Computed values

Ba3In2O5Cl2 (space group I4/mmm, no. 139) was studied in DFT-r2SCAN, where its maximum polar LO phonon wavenumber equals 729 1/cm.

RbLaO2 (space group R-3m, no. 166) was studied in DFT-r2SCAN, where its maximum polar LO phonon wavenumber equals 474 1/cm.

Within r²SCAN and HSE06, BaGd2PtO5 (space group P4/mbm, no. 127) is found to have a maximum polar LO phonon wavenumber of 712 1/cm.

Within DFT-r2SCAN, anhydrite (CaSO4) (space group Cmcm) is found to have a maximum polar LO phonon wavenumber of 1240 1/cm.

InNb3O9 (space group P21, no. 4) was studied in DFT-r2SCAN, where its maximum polar LO phonon wavenumber equals 959 1/cm.

CaLa2Te4 (space group I-42d, no. 122) was studied in r²SCAN and r²SCAN+rVV10, where its maximum polar LO phonon wavenumber equals 190 1/cm.

Within DFT-r2SCAN, MgSiTeO6 (space group P-31c, no. 163) is found to have a maximum polar LO phonon wavenumber of 836 1/cm.

Within DFT-r2SCAN, Lu2MoO6 (space group C2/c, no. 15) is found to have a maximum polar LO phonon wavenumber of 880 1/cm.

Zn2MnF6 (space group R3, no. 146) was studied in r²SCAN+U and HSE06, where its maximum polar LO phonon wavenumber equals 502 1/cm.

Bi4GeTe6S (space group P-3m1, no. 164) was studied in r²SCAN and r²SCAN+rVV10, where its maximum polar LO phonon wavenumber equals 225 1/cm.

Sr3MgIrO6 (space group R-3c, no. 167) was studied in PBEsol+U, where its maximum polar LO phonon wavenumber equals 635 1/cm.

CuAl3As2Se2 (space group P-4m2, no. 115) was studied in DFT-r2SCAN, where its maximum polar LO phonon wavenumber equals 405 1/cm.